DFT results

According to DFT-r2SCAN, Y2Zr3Sn4 [P21/c] has a hull distance of 0.0 meV atom⁻¹, an E_coh per atom of 5.03 eV atom⁻¹, a DOS at E_F of 0.65 per eV per atom, a Sommerfeld constant without mass enhancement of 13.77 mJ/(mol K²), a crystal density of 6.91 g cm⁻³ and a spin-orbit-corrected formation energy per atom of -0.768 eV atom⁻¹. At the DFT-r2SCAN level, La5Ge3N [I4/mcm] shows a hull distance of 26 meV atom⁻¹, an E_coh per atom of 5.08 eV atom⁻¹, a DOS at E_F of 0.08 per eV per atom, a Sommerfeld constant without mass enhancement of 1.80 mJ/(mol K²) and a crystal density of 6.17 g cm⁻³.